Crystal; Symmetry; Case; Method; Remark; Result
PdY2Si3; Fmmm; -; DFT (r2SCAN); -; "unscreened Drude plasma energy 3.33 eV; unscreened plasma energy (minimum over polarisation directions) 3.19 eV; lowest plasmon excitation energy 15.54 eV; total solar absorptance of an opaque surface 52 %; T_lum (film thickness 10 nm) 26 %; spectral width of the hyperbolic regime 0.00 eV"
Ga6In2N7As; P3m1; point defect V_In (q = 0) (site 1 of 2), pure-element reservoirs, 48-atom supercell; hybrid DFT (HSE06); doubtful: it includes the strain energy of another functional's geometry; energy of formation 5.1 eV
Heusler GaVCo2; -; -; DFT (r2SCAN); -; "stiffness matrix element C11 299 GPa; stiffness matrix element C12 168 GPa; stiffness matrix element C44 150 GPa"
K2AgAuSe2; P-6m2; on the lattice of K2AgAuTe2; MGGAC; -; calculated energy gap 0.0 eV
Sc3Ga2InN6; Amm2; -; WC; doubtful: it includes the strain energy of another functional's geometry; formation enthalpy -1.2 eV per atom
RhCa2F8; C2/m; -; DFT (r2SCAN); -; "hole effective density of states (Nv) at room temperature 1.3e+21 cm⁻³; spacing between the uppermost valence band and the next one of like spin 0.30 eV; energy separation between the spin-up and spin-down valence-band maxima 0.28 eV"
ordered Mg0.5Cd0.5O; R-3m; point defect N_O; r2SCAN with HSE06 band edges; -; "acceptor level (-1/0) above E_v 1.79 eV; acceptor level (-1/0) below E_c 1.14 eV"
UPbBa2O6; Fm-3m; electrons; r2SCAN + spin-orbit coupling; "The undoped crystal's own electrons and holes change the coefficient by 10 μV/K or more up to 10¹⁹ per cm³ at 600 K and up to 10²⁰ at 900 K, and the second set's often at heavier doping and lower temperature too. Those values, of which some even have their sign reversed, hang on the gap, and on giving electrons and holes the same relaxation time. r2SCAN usually makes a gap too narrow. HSE06 gives these bands a gap of 2.46 eV; The electrons are so heavy that they may hop rather than move in bands, which the calculation assumes"; "largest ratio of power factor to scattering time at room temperature 0.18 ×10¹⁰ W/(m K² s); largest ratio of power factor to scattering time at 600 K 0.090 ×10¹⁰ W/(m K² s); largest ratio of power factor to scattering time at 900 K 0.073 ×10¹⁰ W/(m K² s)"
Ta3Hg2Se6; P3m1; -; DFT-PBEsol; -; formation enthalpy -0.7 eV per atom
SnGe5Te6; Cm; -; DFT-PBEsol; -; "calculated widest band gap in the vicinity of the Fermi level 0.324 eV; calculated energy separation between the highest filled and lowest empty states 0.324 eV"
Ag2Na3HP4O14; P-1; -; DFT (r2SCAN); -; "mean Bader basin volume V_Bader of Na 8.7 Å³; mean Bader basin volume V_Bader of Ag 17.3 Å³; mean Bader basin volume V_Bader of H 1.1 Å³; mean Bader basin volume V_Bader of P 2.9 Å³; mean Bader basin volume V_Bader of O 16.4 Å³"
CdMg2Se3; Cc; -; hybrid DFT (HSE06); -; phonon thermal conductivity in the direction of highest conductivity at room temperature from HSE06 Boltzmann transport calculations 6.74 W/m-K